Computed values

Task: estimate the HSE06 result for potassium tetrabromoplatinate(II) (P4/mmm).
Answer: calculated least direct gap 2.85 eV